crystal, symmetry, system, functional, remark, result
silicon oxide phosphate, R-3, -, r2SCAN, -, mean Si Bader volume 2.5 Å3; mean P Bader volume 2.6 Å3; mean O Bader volume 14.9 Å3
(100) CoPt2Ni4 surface, C2/m, film 8.4 angstroms in thickness, HSE06, -, net magnetization 1.01 μB/atom
magnesium metatitanate, P-1, -, r2SCAN, -, √⟨u²⟩ per Cartesian component for Mg at 0 K 0.052 Å; √⟨u²⟩ per Cartesian component for Ti at 0 K 0.040 Å; √⟨u²⟩ per Cartesian component for O at 0 K 0.058 Å
La3YFe4O12, Pm, -, r2SCAN+U, -, slope of E_g versus pressure -0.4 meV/GPa; calculated volume deformation potential of the band gap a_V 0.08 eV; calculated derivative of the smallest direct gap with respect to ln V 0.08 eV; fractional change in magnetic moment per fractional change in volume 0.12; hydrostatic bulk modulus 179 GPa
La6AsTe3S2, C2/m, "(131) surface, ending in 3 La over AsTe3S2", r2SCAN+rVV10, -, electron work function 2.64 eV
PtRhO2, R-3m, -, r2SCAN, -, calculated E_g 0.00 eV
Ba3Au2Bi4, C2/m, -, r2SCAN+rVV10, -, ε_2 at 0.5 eV excluding the intraband (Drude) term 37; ε_2 at 0.75 eV excluding the intraband (Drude) term 16; ε_2 at 1 eV excluding the intraband (Drude) term 12; ε_2 at 1.25 eV excluding the intraband (Drude) term 13; ε_2 at 1.5 eV excluding the intraband (Drude) term 18; ε_2 at 2 eV excluding the intraband (Drude) term 17
NbMn2Pt, P4/mmm, -, r2SCAN, -, mean Nb Bader volume 15.0 Å3; mean Mn Bader volume 11.9 Å3; mean Pt Bader volume 21.3 Å3
ScInAl2O6, P-3m1, -, r2SCAN, -, enthalpy of formation -3.06 eV per atom
Bi3O3S, R-3, -, HSE06 + spin-orbit coupling, -, Seebeck coefficient S of the undoped material at 300 K 0 μV/K; Seebeck coefficient S of the undoped material at 600 K -1 μV/K; Seebeck coefficient S of the undoped material at 900 K 1 μV/K
(001) Ru2PtGa4 surface, I4/mmm, -, RPBE, -, E_ads of CO (RPBE) -0.60 eV
Zn2Sn2AsP3, C2, hole-type charge carriers, HSE06 + spin-orbit coupling, -, (PF/τ)_max (300 K) 11 ×10¹⁰ W/(m K² s); (PF/τ)_max (600 K) 36 ×10¹⁰ W/(m K² s); (PF/τ)_max (900 K) 66 ×10¹⁰ W/(m K² s)
(001) NiCu surface, C2/m, film 7.7 angstroms in thickness, PBEsol, -, electron work function 4.47 eV
Ba2LuAsO6, Fm-3m, -, MACE-MPA-0 (machine-learned potential), -, min. optical phonon freq. at Γ (imag. as negative) 122.3 cm^-1
Ti6IrZn, Pm-3, -, r2SCAN, -, Ti 3d electron count per atom (filled states) 3.0; occupied Ti 3d band center relative to the Fermi level -1.39 eV; Ir 5d electron count per atom (filled states) 8.0; occupied Ir 5d band center relative to the Fermi level -3.17 eV; Zn 3d electron count per atom (filled states) 9.9; occupied Zn 3d band center relative to the Fermi level -7.11 eV
La2ScRh4Sn3, P-4m2, -, r2SCAN, -, mean imaginary part of the interband dielectric function from 800 to 2500 nm 31
amorphous Fe67B25P8, -, -, r2SCAN, a learned potential made the glass, material density 6.98 g/cm^3
RbBaScSi3O9, P21/c, "H interstitial (H_i), at the allowed chemical potentials that minimize its formation energy", r2SCAN with HSE06 band edges, -, formation energy with the Fermi level at midgap 1.27 eV
C6H4BrNO2, P21/c, -, r2SCAN+rVV10 shifted to the HSE06 gap, -, direct absorption onset at α = 1 μm⁻¹ 4.41 eV; calculated absorption edge offset above E_g 0.11 eV; direct absorption onset at α = 10 μm⁻¹ 4.57 eV; direct absorption coefficient at 589 nm 0.00 per μm; photovoltaic efficiency limit of a 0.5 μm film from direct optical transitions 0.0 %
BaZnOTe, P63mc, -, r2SCAN+rVV10, -, second-order elastic constant C11 89.1 GPa; second-order elastic constant C12 51.1 GPa; second-order elastic constant C13 31.2 GPa; second-order elastic constant C33 65.6 GPa; second-order elastic constant C44 21.2 GPa
YCo2SiB, I4mm, -, r2SCAN, -, "unscreened plasma frequency 4.75 eV; root-mean-square Fermi velocity 5.29 ×10⁵ m/s; ρλ 12.0 ×10⁻¹⁶ Ω m²; minimum plasma frequency 3.85 eV; ω_p,max 6.18 eV; figure of merit ρλ along the optimal transport axis 7.36 ×10⁻¹⁶ Ω m²"
Sr6Mg7H26, C2/m, -, r2SCAN, -, electron effective mass m_n* (density of states) 1.9 m0; 300 K effective density of conduction-band states N_C 6.5e+19 cm^-3; energy difference between the first and second conduction bands 0.14 eV; hole effective mass m_h* 1.9 m0; hole density-of-states effective mass 4.1 m0; effective DOS N_v (T = 300 K) 2.1e+20 cm^-3
C18H19NO, P-1, -, r2SCAN+rVV10 shifted to the HSE06 gap, -, RI at 589 nm (43° from the c axis) 1.61; RI at 589 nm (vibration direction 55° from b) 1.86; RI at 589 nm (vibration direction 35° from b) 1.96
CrSbO4, I-4m2, -, r2SCAN+U, -, electron band mass 0.70 m0